First-principles data

formula  symmetry  method  remark  E_a(H2O(g) dissociative adsorption, r2SCAN) [eV]
(100)-oriented ZrNi3Si2 surface  C2/m  r²SCAN  on the first side of (100), with the saddle 0.78 eV below the gas  0.00